ZrNbSi (I4/mmm), spin-orbit: if heavy | r2SCAN | ω$_{ln}$: 21.4 meV | λ⟨ω²⟩ (r2SCAN, with any SOC correction): 221 meV²